## Pd₆Ge₂Si in P6̄2m
MACE-MPA-0 (machine-learned potential) results
unit-cell volume: 135.8 Å³
number of atoms in the cell: 9

## Ca₃PtNi₆B₂ in R3̄m
GGA-PBE results
unit-cell volume (hexagonal axes, Z = 3): 498.6 Å³